vdW-DF2 run on LiMgZn3Al (No. 160) finished: unit cell volume (hexagonal axes) = 325.5 Å³, number of formula units Z = 3